r2SCAN shifted to the HSE06 gap gives gamma′-V2O5 (space group Pnma) a photon energy hν at the 1 per micron onset of direct absorption of 3.33 eV, a calculated absorption threshold measured from the band-gap energy of 0.28 eV, a photon energy hν at the 10 per micron onset of direct absorption of 3.47 eV, an optical absorption coefficient for vertical transitions at a wavelength of 589 nm of 0.00 per μm and an ideal solar conversion efficiency of a 0.5 micron thick PV cell without phonon-assisted absorption of 1.9 %.
HSE gives TeSO5 (space group P-1) a calculated energy band gap of an isolated layer of 4.79 eV.
GGA-PBEsol predicts that Li2O4SbTl (space group I-42m, #121) has an atomic volume of 14.2 Å^3/atom.
r2SCAN+rVV10 predicts that the zinc manganese telluride ZnMnTe2 (space group R3m, #160) has an elastic stiffness constant C11 of 71.8 GPa, an elastic stiffness constant C12 of 33.1 GPa, an elastic stiffness constant C13 of 32.2 GPa, an elastic stiffness constant C33 of 82.0 GPa, an elastic stiffness constant C44 of 14.4 GPa and an elastic stiffness constant C14 of -5.4 GPa.